First-principles data

crystal; symmetry; functional; long-wave birefringence by independent particles; long-wave refractive index by independent particles
Zn5Se4S; R3m; r²SCAN with independent particles and HSE06's gap, at long wavelengths; 0.002; 2.43